Calculated properties

Task: estimate the r2SCAN+rVV10 result for Ag2I2Cl5 in C2/m, monoclinic.
Answer: density of electronic states at εF 0.39 per eV per atom

Task: estimate the r²SCAN result for Zr2TaPt in P4/mmm.
Answer: density of electronic states at εF 0.78 per eV per atom

Task: estimate the r²SCAN result for HfMoAs4 in Cm, monoclinic.
Answer: density of electronic states at εF 0.021 per eV per atom

Task: estimate the r²SCAN result for SrAl3 in P6_3/mmc, hexagonal.
Answer: density of electronic states at εF 0.42 per eV per atom